| Formula | Space group | System | Functional | Remark | Result |
|---|---|---|---|---|---|
| orthorhombic CsDySe3Zn | No. 63 | absolute temperature 600 K | r²SCAN+rVV10 | - | κ_lat (a axis) 1.2 W/m·K; lattice thermal conductivity along the b axis 0.35 W/m·K; c-axis phonon thermal conductivity k_ph 0.73 W/m·K |
| rhombohedral Bi2Ca3Te6 | No. 166 | absolute temperature 300 K | r²SCAN+rVV10 | - | phononic part of the thermal conductivity 2.0 W/m·K; lattice thermal conductivity κ_l in the absence of isotopic disorder 2.0 W/m·K; κ_L at 100 nm grain size 1.5 W/m·K; lattice thermal diffusivity (D_lat) 1.6 mm²/s; constant-volume heat capacity 1.21 MJ/(m³ K); heat-capacity-weighted anharmonic linewidth-to-frequency ratio in percent 1.5 |
| Sr4RhTaO8 | Cmmm | at 300 K | DFT-r2SCAN | - | phononic part of the thermal conductivity 3.0 W/m·K; lattice thermal conductivity κ_l in the absence of isotopic disorder 3.0 W/m·K; κ_L at 100 nm grain size 2.5 W/m·K; lattice thermal diffusivity (D_lat) 1.3 mm²/s; constant-volume heat capacity 2.41 MJ/(m³ K); heat-capacity-weighted anharmonic linewidth-to-frequency ratio in percent 3.7 |
| cubic C10Cs | No. 204 | absolute temperature 300 K | DFT-r2SCAN | - | phononic part of the thermal conductivity 1.3 W/m·K; lattice thermal conductivity κ_l in the absence of isotopic disorder 1.5 W/m·K; κ_L at 100 nm grain size 1.1 W/m·K; lattice thermal diffusivity (D_lat) 0.99 mm²/s; constant-volume heat capacity 1.35 MJ/(m³ K); heat-capacity-weighted anharmonic linewidth-to-frequency ratio in percent 0.57 |
| tetragonal AgCd2InSe4 | No. 121 | absolute temperature 300 K | r²SCAN+rVV10 | - | κ_lat (a axis) 1.4 W/m·K; lattice thermal conductivity along the b axis 1.4 W/m·K; c-axis phonon thermal conductivity k_ph 1.5 W/m·K |
| monoclinic LiO4SiY | No. 14 | absolute temperature 600 K | DFT-r2SCAN | - | phononic part of the thermal conductivity 3.5 W/m·K; lattice thermal conductivity κ_l in the absence of isotopic disorder 3.5 W/m·K; κ_L at 100 nm grain size 2.9 W/m·K; lattice thermal diffusivity (D_lat) 1.1 mm²/s; constant-volume heat capacity 3.12 MJ/(m³ K); heat-capacity-weighted anharmonic linewidth-to-frequency ratio in percent 4.2 |
| orthorhombic BeCdO2 | No. 33 | absolute temperature 300 K | DFT-r2SCAN | - | κ_lat (a axis) 6.3 W/m·K; lattice thermal conductivity along the b axis 8.9 W/m·K; c-axis phonon thermal conductivity k_ph 8.4 W/m·K |
| hexagonal Al7C3N3 | No. 186 | absolute temperature 300 K | DFT-r2SCAN | - | κ_lat (a axis) 48 W/m·K; lattice thermal conductivity along the b axis 48 W/m·K; c-axis phonon thermal conductivity k_ph 27 W/m·K |
| Ca2LaRuO6 | Pc | at 300 K | DFT-r2SCAN | - | phononic part of the thermal conductivity 2.1 W/m·K; lattice thermal conductivity κ_l in the absence of isotopic disorder 2.1 W/m·K; κ_L at 100 nm grain size 1.6 W/m·K; lattice thermal diffusivity (D_lat) 0.83 mm²/s; constant-volume heat capacity 2.52 MJ/(m³ K); heat-capacity-weighted anharmonic linewidth-to-frequency ratio in percent 3.2 |
| monoclinic Se3Ta | No. 11 | absolute temperature 600 K | r²SCAN+rVV10 | metallic, and in good metals electrons carry most of the heat; the lattice part leaves out scattering by electrons, so may be too high | κ_lat (a axis) 1.4 W/m·K; lattice thermal conductivity along the b axis 6.2 W/m·K; c-axis phonon thermal conductivity k_ph 1.4 W/m·K |
| tetragonal GeO4Zr | No. 141 | absolute temperature 300 K | DFT-r2SCAN | - | phononic part of the thermal conductivity 14 W/m·K; lattice thermal conductivity κ_l in the absence of isotopic disorder 14 W/m·K; κ_L at 100 nm grain size 9.4 W/m·K; lattice thermal diffusivity (D_lat) 5.4 mm²/s; constant-volume heat capacity 2.56 MJ/(m³ K); heat-capacity-weighted anharmonic linewidth-to-frequency ratio in percent 1.4 |
| hexagonal AsCs2K | No. 194 | absolute temperature 300 K | r²SCAN+rVV10 | - | phononic part of the thermal conductivity 0.56 W/m·K; lattice thermal conductivity κ_l in the absence of isotopic disorder 0.56 W/m·K; κ_L at 100 nm grain size 0.48 W/m·K; lattice thermal diffusivity (D_lat) 0.58 mm²/s; constant-volume heat capacity 0.96 MJ/(m³ K); heat-capacity-weighted anharmonic linewidth-to-frequency ratio in percent 6.0 |
| tetragonal AsLa2O2PPd2 | No. 99 | absolute temperature 300 K | DFT-r2SCAN | metallic, and in good metals electrons carry most of the heat; the lattice part leaves out scattering by electrons, so may be too high | κ_lat (a axis) 4.3 W/m·K; lattice thermal conductivity along the b axis 4.3 W/m·K; c-axis phonon thermal conductivity k_ph 1.5 W/m·K |
| GeAsSe | C2/m | at 300 K | r²SCAN+rVV10 | - | phononic part of the thermal conductivity 7.6 W/m·K; lattice thermal conductivity κ_l in the absence of isotopic disorder 8.0 W/m·K; κ_L at 100 nm grain size 5.3 W/m·K; lattice thermal diffusivity (D_lat) 4.9 mm²/s; constant-volume heat capacity 1.56 MJ/(m³ K); heat-capacity-weighted anharmonic linewidth-to-frequency ratio in percent 0.76 |
| BaBiF7 | Pa-3 | at 300 K | DFT-r2SCAN | - | phononic part of the thermal conductivity 0.76 W/m·K; lattice thermal conductivity κ_l in the absence of isotopic disorder 0.76 W/m·K; κ_L at 100 nm grain size 0.71 W/m·K; lattice thermal diffusivity (D_lat) 0.30 mm²/s; constant-volume heat capacity 2.53 MJ/(m³ K); heat-capacity-weighted anharmonic linewidth-to-frequency ratio in percent 4.8 |
| tetragonal CrO6PtSn | No. 102 | absolute temperature 600 K | DFT-r2SCAN | - | κ_lat (a axis) 10 W/m·K; lattice thermal conductivity along the b axis 10 W/m·K; c-axis phonon thermal conductivity k_ph 11 W/m·K |
| orthorhombic AsBePSi | No. 24 | absolute temperature 600 K | DFT-r2SCAN | - | phononic part of the thermal conductivity 41 W/m·K; lattice thermal conductivity κ_l in the absence of isotopic disorder 42 W/m·K; κ_L at 100 nm grain size 15 W/m·K; lattice thermal diffusivity (D_lat) 19 mm²/s; constant-volume heat capacity 2.18 MJ/(m³ K); heat-capacity-weighted anharmonic linewidth-to-frequency ratio in percent 0.76 |
| monoclinic Br2ClOTa | No. 12 | absolute temperature 600 K | r²SCAN+rVV10 | - | phononic part of the thermal conductivity 1.5 W/m·K; lattice thermal conductivity κ_l in the absence of isotopic disorder 1.5 W/m·K; κ_L at 100 nm grain size 1.4 W/m·K; lattice thermal diffusivity (D_lat) 0.90 mm²/s; constant-volume heat capacity 1.62 MJ/(m³ K); heat-capacity-weighted anharmonic linewidth-to-frequency ratio in percent 7.2 |
| wurtsalt N2ZnZr | - | absolute temperature 600 K | DFT-r2SCAN | - | phononic part of the thermal conductivity 3.8 W/m·K; lattice thermal conductivity κ_l in the absence of isotopic disorder 3.8 W/m·K; κ_L at 100 nm grain size 3.2 W/m·K; lattice thermal diffusivity (D_lat) 1.2 mm²/s; constant-volume heat capacity 3.15 MJ/(m³ K); heat-capacity-weighted anharmonic linewidth-to-frequency ratio in percent 7.7 |
| InAsS | P21/m | at 300 K | r²SCAN+rVV10 | - | phononic part of the thermal conductivity 1.5 W/m·K; lattice thermal conductivity κ_l in the absence of isotopic disorder 1.5 W/m·K; κ_L at 100 nm grain size 1.4 W/m·K; lattice thermal diffusivity (D_lat) 0.83 mm²/s; constant-volume heat capacity 1.80 MJ/(m³ K); heat-capacity-weighted anharmonic linewidth-to-frequency ratio in percent 7.7 |
| hexagonal AsSr | No. 189 | absolute temperature 300 K | r²SCAN+rVV10 | - | phononic part of the thermal conductivity 4.5 W/m·K; lattice thermal conductivity κ_l in the absence of isotopic disorder 4.5 W/m·K; κ_L at 100 nm grain size 3.1 W/m·K; lattice thermal diffusivity (D_lat) 3.4 mm²/s; constant-volume heat capacity 1.31 MJ/(m³ K); heat-capacity-weighted anharmonic linewidth-to-frequency ratio in percent 1.2 |
| NbCl4 | C2/m | at 600 K | r²SCAN+rVV10 | - | phononic part of the thermal conductivity 1.3 W/m·K; lattice thermal conductivity κ_l in the absence of isotopic disorder 1.3 W/m·K; κ_L at 100 nm grain size 1.1 W/m·K; lattice thermal diffusivity (D_lat) 0.77 mm²/s; constant-volume heat capacity 1.66 MJ/(m³ K); heat-capacity-weighted anharmonic linewidth-to-frequency ratio in percent 6.0 |
| Cr3BO6 | Pnma | at 600 K | r²SCAN+U | - | phononic part of the thermal conductivity 15 W/m·K; lattice thermal conductivity κ_l in the absence of isotopic disorder 15 W/m·K; κ_L at 100 nm grain size 9.2 W/m·K; lattice thermal diffusivity (D_lat) 3.8 mm²/s; constant-volume heat capacity 3.94 MJ/(m³ K); heat-capacity-weighted anharmonic linewidth-to-frequency ratio in percent 1.4 |
| rhombohedral B6BiFeO18Sr6 | No. 148 | absolute temperature 300 K | r²SCAN+U | - | κ_lat (a axis) 1.3 W/m·K; lattice thermal conductivity along the b axis 1.3 W/m·K; c-axis phonon thermal conductivity k_ph 1.6 W/m·K |
| teepleite (BClH4Na2O4) | - | absolute temperature 300 K | DFT-r2SCAN | - | κ_lat (a axis) 3.0 W/m·K; lattice thermal conductivity along the b axis 3.0 W/m·K; c-axis phonon thermal conductivity k_ph 2.8 W/m·K |
| rhombohedral AlO6Sc3 | No. 148 | absolute temperature 300 K | DFT-r2SCAN | - | phononic part of the thermal conductivity 18 W/m·K; lattice thermal conductivity κ_l in the absence of isotopic disorder 18 W/m·K; κ_L at 100 nm grain size 10 W/m·K; lattice thermal diffusivity (D_lat) 6.4 mm²/s; constant-volume heat capacity 2.74 MJ/(m³ K); heat-capacity-weighted anharmonic linewidth-to-frequency ratio in percent 1.1 |
| K2PdSe2 | Immm | at 300 K | r²SCAN+rVV10 | - | κ_lat (a axis) 5.1 W/m·K; lattice thermal conductivity along the b axis 1.7 W/m·K; c-axis phonon thermal conductivity k_ph 1.7 W/m·K |
| monoclinic PrS6TbYb2 | No. 11 | absolute temperature 600 K | r²SCAN+rVV10 | - | phononic part of the thermal conductivity 2.2 W/m·K; lattice thermal conductivity κ_l in the absence of isotopic disorder 2.2 W/m·K; κ_L at 100 nm grain size 1.6 W/m·K; lattice thermal diffusivity (D_lat) 1.2 mm²/s; constant-volume heat capacity 1.76 MJ/(m³ K); heat-capacity-weighted anharmonic linewidth-to-frequency ratio in percent 2.7 |
| hexagonal AgAl2CuO4 | No. 187 | absolute temperature 300 K | DFT-r2SCAN | - | κ_lat (a axis) 45 W/m·K; lattice thermal conductivity along the b axis 45 W/m·K; c-axis phonon thermal conductivity k_ph 32 W/m·K |
| rhombohedral F8MgNi3 | No. 166 | absolute temperature 300 K | r²SCAN+U+rVV10 | - | κ_lat (a axis) 18 W/m·K; lattice thermal conductivity along the b axis 18 W/m·K; c-axis phonon thermal conductivity k_ph 3.7 W/m·K |
| rhombohedral CoMn2O6Ti | No. 146 | absolute temperature 300 K | r²SCAN+U | - | κ_lat (a axis) 9.0 W/m·K; lattice thermal conductivity along the b axis 9.0 W/m·K; c-axis phonon thermal conductivity k_ph 6.8 W/m·K |
| orthorhombic N5Si3Y | No. 19 | absolute temperature 600 K | DFT-r2SCAN | - | κ_lat (a axis) 3.0 W/m·K; lattice thermal conductivity along the b axis 2.9 W/m·K; c-axis phonon thermal conductivity k_ph 2.4 W/m·K |